Computed values

* 4H-SiC (space group P63mc): DFT (r2SCAN) cell volume V 82.59 Å³, number of atoms in the cell 8
* CuHg(SeO<sub>3</sub>)<sub>2</sub> (space group P2<sub>1</sub>/c): optB86b-vdW volume of the unit cell (40 atoms) 588.4 Å³, volume per atom 14.71 Å³
* Tl<sub>2</sub>O (space group R-3m): hybrid DFT (HSE06) unit cell volume (hexagonal axes, Z = 6) 433.6 Å³
* SmCo4C (space group P6/mmm): DFT-PBE cell volume (Z = 2) 147.7 Å³, volume per atom 12.31 Å³
* HT-TiPtGe (space group Pnma): DFT (r2SCAN) cell volume (Z = 4) 187.1 Å³
* AgInGa<sub>4</sub>Te<sub>4</sub>Se<sub>4</sub> (space group P-42m): DFT (LDA) unit-cell volume (Z = 1) 383.6 Å³
* K2ScInI4Br2 (space group P-1): SevenNet-l3i5 (machine-learned potential) volume of the unit cell (Z = 1) 429.5 Å³, volume per atom 42.95 Å³
* AuI (space group P42/ncm): vdW-DF-cx unit-cell volume 248.1 Å³, number of formula units Z 4
* Bi2Si2O7 (space group C2/m): DFT (r2SCAN) cell volume (Z = 2) 305.9 Å³, volume per atom 13.91 Å³
* Zr<sub>2</sub>Pt (space group Immm): EAM (force field) volume of the conventional unit cell (6 atoms) 125.8 Å³, volume per atom 20.97 Å³
* Li<sub>2</sub>SiO<sub>3</sub> (space group Cmc2<sub>1</sub>): LAK volume of the unit cell (24 atoms) 235.9 Å³
* SnGeC<sub>2</sub>Si<sub>8</sub> (space group Cm): DFT (r2SCAN) cell volume (24 atoms) 421.3 Å³
* Rb<sub>3</sub>In<sub>2</sub>Bi<sub>3</sub> (space group Cmcm): r2SCAN+rVV10 cell volume V 1223 Å³, number of atoms in the cell 32
* TiTa2Ge2Si4 (space group C2): MACE-MPA-0 (machine-learned potential) unit cell volume 267.3 Å³, number of atoms in the cell 18
* TiAl<sub>3</sub> (space group P6<sub>3</sub>/mmc): EAM (force field) conventional cell volume 138.6 Å³, number of atoms in the cell 8
* Sr<sub>2</sub>TiSnO<sub>6</sub> (space group Fm-3m): hybrid DFT (HSE06) cell volume 503.8 Å³, number of atoms in the cell 40, volume per atom 12.60 Å³
* Mg<sub>3</sub>TaO<sub>3</sub>F<sub>5</sub> (space group Pmm2): DFT (r2SCAN) unit-cell volume (12 atoms) 134.2 Å³
* B2 AuMg (space group Pm-3m): EAM (force field) volume of the unit cell (2 atoms) 38.17 Å³
* Ru3RhSi4 (space group Im-3m): DFT (r2SCAN) volume of the unit cell (Z = 2) 200.3 Å³, volume per atom 12.52 Å³
* PbBiTe (space group P3m1): r2SCAN+rVV10 cell volume 99.00 Å³, number of atoms in the cell 3
* 8H-ZnS: DFT (r2SCAN) unit-cell volume 312.8 Å³, number of atoms in the cell 16, volume per atom 19.55 Å³
* Co2B (space group I4/mcm): PET-OMat-S (machine-learned potential) volume of the unit cell 103.9 Å³, number of formula units Z 4, volume per atom 8.658 Å³
* W<sub>5</sub>MoN<sub>6</sub> (space group P-6m2): MS2 conventional cell volume (12 atoms) 122.0 Å³
* PbSnSb<sub>2</sub>O<sub>8</sub> (space group C2/m): DFT (r2SCAN) conventional cell volume (24 atoms) 337.0 Å³
* Li2BeS2 (space group P-4m2): r2SCAN+rVV10 unit-cell volume 145.4 Å³, number of formula units Z 2
* Pt2ScInTe5 (space group P-3m1): r2SCAN+rVV10 unit cell volume (Z = 8) 1896 Å³, volume per atom 26.34 Å³
* MnPd3Al2 (space group P4/mmm): DFT (r2SCAN) unit cell volume (6 atoms) 86.88 Å³
* TiCu (space group P6<sub>3</sub>/mmc): DFT (r2SCAN) (remark: doubtful) unit-cell volume 64.79 Å³, number of atoms in the cell 4
* FeIrO4 (space group I41md): r2SCAN+U unit cell volume 253.7 Å³, number of formula units Z 4, volume per atom 10.57 Å³
* Au<sub>2</sub>In (space group P6<sub>3</sub>/mmc): PET-OMAD-S (machine-learned potential) cell volume V 111.9 Å³, number of formula units Z 2, volume per atom 18.66 Å³
* RbCsSb2F8 (space group C2): DFT (r2SCAN) unit-cell volume (24 atoms) 496.8 Å³, volume per atom 20.70 Å³
* Ti<sub>2</sub>FePd<sub>9</sub> (space group P4/mmm): hybrid DFT (HSE06) unit cell volume 175.6 Å³, number of formula units Z 1, volume per atom 14.64 Å³